First-principles data

VAl (Cmmm, orthorhombic) | PBEsol+DMFT | electronic heat capacity coefficient: 3.700 mJ/(mol K²)
C54 TiSi2 (Fddd) | r2SCAN, harmonic, at constant volume | harmonic phonon specific heat C_ph at 298 K using the r2SCAN functional: 63.9 J/(mol K); vs lab value: heat capacity = 65.5 J/(mol K) (298.15 K)
La4GeAs2Se (P2/m, monoclinic) | r2SCAN+rVV10 | ΔE_hull: 14 meV atom⁻¹ | cohesive energy per atom: 5.48 eV/atom | total DOS at the Fermi energy: 0.13 per eV per atom | band value of the electronic specific heat coefficient: 2.48 mJ/(mol K²) | theoretical density: 6.04 g cm⁻³
Ti2ZrMoC4 (R3m, rhombohedral), (11-20)-oriented surface, 4.7 Å thick | PBEsol+DMFT | electronic heat capacity coefficient: 11.160 mJ/(mol K²)
TaNbPd (I4mm, tetragonal) | r²SCAN | ΔE_hull: 43 meV atom⁻¹ | cohesive energy per atom: 6.39 eV/atom | total DOS at the Fermi energy: 0.85 per eV per atom | band value of the electronic specific heat coefficient: 6.00 mJ/(mol K²) | theoretical density: 12.54 g cm⁻³ | formation energy with SOC: -0.222 eV/atom
Y3RhAl3Sn2 (P-62m, hexagonal) | r²SCAN | ΔE_hull: 54 meV atom⁻¹ | cohesive energy per atom: 4.73 eV/atom | total DOS at the Fermi energy: 0.26 per eV per atom | band value of the electronic specific heat coefficient: 5.58 mJ/(mol K²) | theoretical density: 5.83 g cm⁻³ | formation energy with SOC: -0.834 eV/atom
TiAu3 (Pm-3m, cubic) | PBEsol+DMFT | electronic heat capacity coefficient: 38.736 mJ/(mol K²)
TaAgNiCu (I-4m2) | PBEsol+DMFT | electronic heat capacity coefficient: 11.300 mJ/(mol K²)
Ti2PtSiGe (Pmc21) | PBEsol+DMFT | electronic heat capacity coefficient: 11.305 mJ/(mol K²)
La4HfAs5 (I4, tetragonal) | r2SCAN+rVV10 | ΔE_hull: 60 meV atom⁻¹ | cohesive energy per atom: 5.53 eV/atom | total DOS at the Fermi energy: 0.23 per eV per atom | band value of the electronic specific heat coefficient: 5.5 mJ/(mol K²) | theoretical density: 6.79 g cm⁻³ | formation energy with SOC: -1.644 eV/atom
YbAuIn2 (Cmcm, orthorhombic) | r²SCAN | ΔE_hull: 0.0 meV atom⁻¹ | cohesive energy per atom: 3.20 eV/atom | total DOS at the Fermi energy: 0.51 per eV per atom | band value of the electronic specific heat coefficient: 4.80 mJ/(mol K²) | theoretical density: 10.74 g cm⁻³ | formation energy with SOC: -0.649 eV/atom
Li4FePtO6 (C2, monoclinic) | r2SCAN+U | ΔE_hull: 5 meV atom⁻¹ | total DOS at the Fermi energy: 0.41 per eV per atom | band value of the electronic specific heat coefficient: 11.6 mJ/(mol K²) | theoretical density: 5.81 g cm⁻³ | formation energy with SOC: -1.720 eV/atom
Ba2Ga2Ge (C2/m, monoclinic) | r²SCAN | ΔE_hull: 77 meV atom⁻¹ | cohesive energy per atom: 3.30 eV/atom | total DOS at the Fermi energy: 0.43 per eV per atom | band value of the electronic specific heat coefficient: 5.05 mJ/(mol K²) | theoretical density: 5.22 g cm⁻³
Pd2B (I4/mcm, tetragonal) | PBEsol+DMFT | electronic heat capacity coefficient: 2.625 mJ/(mol K²)
BaMgZn2Ge2 (P-3m1, trigonal) | r²SCAN | ΔE_hull: 49 meV atom⁻¹ | cohesive energy per atom: 2.80 eV/atom | total DOS at the Fermi energy: 0.16 per eV per atom | band value of the electronic specific heat coefficient: 2.22 mJ/(mol K²) | theoretical density: 5.52 g cm⁻³
TiTaS2Te2 (P3m1, trigonal), lattice parameters set to ZrTaS2Te2 values | PBEsol+DMFT | electronic heat capacity coefficient: 8.706 mJ/(mol K²)